| compound | symmetry | theory | result |
|---|---|---|---|
| Cu₂PdCl₄ | P2₁/c | HSE06 with spin-orbit coupling | band gap with spin-orbit coupling in HSE06 1.24 eV; spin splitting at the valence edge in HSE06 0.000 meV; Rashba coefficient of the valence edge in HSE06 0.00 eV Å; spin splitting at the conduction edge in HSE06 0.000 meV; Rashba coefficient of the conduction edge in HSE06 0.00 eV Å; valley splitting of the valence edge in HSE06 0.000 meV |
| SrCaSn | Pnma | HSE06 with spin-orbit coupling | band gap with spin-orbit coupling in HSE06 0.64 eV; spin splitting at the valence edge in HSE06 0.000 meV; Rashba coefficient of the valence edge in HSE06 0.00 eV Å; spin splitting at the conduction edge in HSE06 0.000 meV; Rashba coefficient of the conduction edge in HSE06 0.00 eV Å; valley splitting of the valence edge in HSE06 0.000 meV |
| AgHg₂GaTe₄ | Pmn2₁ | HSE06 with spin-orbit coupling | band gap with spin-orbit coupling in HSE06 0.55 eV; spin splitting at the valence edge in HSE06 0.000 meV; Rashba coefficient of the valence edge in HSE06 0.25 eV Å; share of the valence edge's spins on one axis in HSE06 92 %; overall share of the valence edge's spins on one axis in HSE06 89 %; spin splitting at the conduction edge in HSE06 2 meV |
| CsBiF₄ | P2₁ | HSE06 with spin-orbit coupling | band gap with spin-orbit coupling in HSE06 5.42 eV; spin splitting at the valence edge in HSE06 1 meV; Rashba coefficient of the valence edge in HSE06 0.04 eV Å; spin splitting at the conduction edge in HSE06 184 meV; valley splitting of the valence edge in HSE06 0.000 meV; excess of the least direct gap over the band gap with spin-orbit coupling in HSE06 0.08 eV |